Calculated properties

According to LDA, a two-dimensional (2D) nanosheet of tetragonal SnO (1 layer thick) has a cleaving energy of 0.57 J/m^2.

According to r2SCAN, cubic Mn2RuGe in F-43m has a maximum local magnetic moment of 3.52 μ_B, a saturation magnetisation μ_0M_s of 0.00 T, a magnitude of the spin polarisation P at the Fermi energy of 0.0 % and a min(E_non-FM) − E_FM of -113 meV per magnetic atom.

At the r2SCAN+rVV10 level, monoclinic PbBe2(PO4)2 in P21/c shows an enthalpy of formation of -2.59 eV/atom.

According to PBEsol, rock-salt CuBr has a Poisson's ratio (Voigt–Reuss–Hill average) of 0.392, a polycrystalline longitudinal sound velocity of 3.662 km/s, a transverse sound velocity v_t of the polycrystalline aggregate of 1.546 km/s and a Θ_D (elastic) of 197.7 K. Measurements on CuBr (F-43m) find a longitudinal speed of sound of 3.33 km/s (single crystal, low temperature, resonant Brillouin scattering) and a Debye temperature of 207 K (300 K).

At the Boltzmann equation in r2SCAN, with Fr's mass set to 220 level, FrUTaO6 in P21 (temperature: 300, mass of: Fr, mass: 220.0) shows a Tr(κ_ph)/3 at room temperature from the phonon Boltzmann equation at the r2SCAN level, with one atomic species assigned a different mass of 1.43 W m⁻¹ K⁻¹, a maximum directional κ_L at room temperature from the r2SCAN phonon Boltzmann transport equation with one element's mass modified of 1.47 W m⁻¹ K⁻¹, a lattice thermal conductivity along the least conductive direction at room temperature (BTE, r2SCAN, one element's atomic mass modified) of 1.37 W m⁻¹ K⁻¹, a lattice thermal conductivity anisotropy κ_max/κ_min at room temperature with one element's mass changed (BTE, r2SCAN) of 1.07, an isotopically pure average lattice thermal conductivity at room temperature (r2SCAN, BTE, one element's mass changed) of 1.43 W m⁻¹ K⁻¹ and a mean relative phonon linewidth at room temperature (BTE, r2SCAN, one element's mass changed) of 4.1 %.

According to HSE06, half-Heusler LuPdSb has a calculated E_g (direct) of 1.373 eV.

At the r2SCAN+rVV10, averaged at 300 K level, Sr3(BO3)2 in R-3c shows a mean hole effective mass m_h* of 2.82 m₀.

At the PBE level, NbZrN2 in P-6m2 shows a calculated energy band gap of 0.00 eV.

At the PBE0 level, tetragonal TaBO4 in I41/amd shows a calculated E_g (direct) of 6.09 eV, a crystal density of 8.05 g/cm^3 and a formation energy with respect to competing phases of -63 meV per atom. In experiments on it, the density is 7.86 g/cm³ (behierite).

At the r2SCAN level, rhombohedral InGaP2 in R-3m shows a (ρλ)_ab of 9.340 10⁻¹⁶ Ω m² and a ρ_0λ along c of 9.569 10⁻¹⁶ Ω m².

At the HSE06 level, imiterite (Ag2HgS2) in P21/c shows a calculated E_g (direct) of 1.45 eV and a calculated E_g (with SOC) of 1.44 eV.

At the HSE06 level, rhombohedral Ba(N3)2 in R-3m shows a calculated energy band gap of 5.06 eV.